Calculated properties

## Heusler Co2FeGe (110) surface (Fm-3m, #225)
RPBE results
DFT-RPBE adsorption energy E_ads of O: 0.03 eV
DFT-RPBE adsorption energy E_ads of N: -0.18 eV
nitrogen adsorption energy minus oxygen adsorption energy calculated with the RPBE functional: -0.215 eV